When La₂Rh₅PdB₄ (space group Pmmm) (spin-orbit: if heavy) is calculated with isotropic Eliashberg theory in r2SCAN, the superconducting temperature by isotropic Eliashberg theory is 2.2 K.
We ran isotropic Eliashberg theory in r2SCAN on MnP-type PdSi (spin-orbit: if heavy) and found that its superconducting temperature by isotropic Eliashberg theory is 0.1 K. Experiment gives it a superconducting temperature of 0.93 K (B31).
We ran isotropic Eliashberg theory in r2SCAN on Co₂NiGe₆ (space group P3̄m1) (spin-orbit: if heavy) and found that its superconducting temperature by isotropic Eliashberg theory is 0.2 K.
We ran isotropic Eliashberg theory in r2SCAN on BaPdIn₆ (space group P4/mmm) and found that its superconducting temperature by isotropic Eliashberg theory is 0.0 K.